Calculations on rhombohedral ZnSbF6 [R-3, #148] with DFT (r2SCAN) yield a density of states at the Fermi level with spin-orbit coupling of 0.30 per eV per atom.
With DFT (r2SCAN), we obtain for tetragonal Fe2AuAl [I4/mmm, #139] a density of states at the Fermi level with spin-orbit coupling of 0.38 per eV per atom.
With DFT (r2SCAN), we obtain for rhombohedral Sr3Pt7Cu2 [R-3m, #166] a density of states at the Fermi level with spin-orbit coupling of 0.50 per eV per atom.
Calculations on hexagonal Ba3WN3 [P63/m, #176] with r2SCAN+rVV10 yield a density of states at the Fermi level with spin-orbit coupling of 0.14 per eV per atom.
With DFT (r2SCAN), we obtain for orthorhombic Ti3PtO [Cmcm, #63] a density of states at the Fermi level with spin-orbit coupling of 0.71 per eV per atom and an atomization energy per atom with SOC of 6.00 eV per atom.
Calculations on tetragonal TiWMn [I4mm, #107] with DFT (r2SCAN) yield a density of states at the Fermi level with spin-orbit coupling of 0.39 per eV per atom and an atomization energy per atom with SOC of 5.18 eV per atom.
With DFT (r2SCAN), we obtain for TaPt2 [Cmcm] a density of states at the Fermi level with spin-orbit coupling of 0.36 per eV per atom and an atomization energy per atom with SOC of 6.73 eV per atom.
With DFT (r2SCAN), we obtain for orthorhombic Rh3PdSn2 [Pmc21, #26] a density of states at the Fermi level with spin-orbit coupling of 0.50 per eV per atom.
With DFT (r2SCAN), we obtain for orthorhombic Au11Bi3 [Immm, #71] a density of states at the Fermi level with spin-orbit coupling of 0.28 per eV per atom.
Calculations on monoclinic SrIn3Bi2 [C2/m, #12] with r2SCAN+rVV10 yield a density of states at the Fermi level with spin-orbit coupling of 0.32 per eV per atom.
With DFT (r2SCAN), we obtain for tetragonal CaPdPtGe2 [I-4m2, #119] a density of states at the Fermi level with spin-orbit coupling of 0.50 per eV per atom.
With DFT (r2SCAN), we obtain for tetragonal Ta14WMo [P4/mmm, #123] a density of states at the Fermi level with spin-orbit coupling of 1.16 per eV per atom.